Computed values

| Crystal | Space group | Theory | Branch-point energy relative to the valence band maximum [eV] |
|---|---|---|---|
| SrGa2As2O7 | R32 | an estimate of the branch point (r2SCAN) | 2.17 |